Computed values

NbTaO₂Br₄I₂ (space group Cm, monoclinic) / SevenNet-l3i5+D3(BJ) (machine-learned potential) (remark: doubtful: the cell and its end members may not have kept one structure) / ΔH_mix relative to NbOBr₂I (C2/m) and TaOBr₂I (C2/m): -0.362 meV atom⁻¹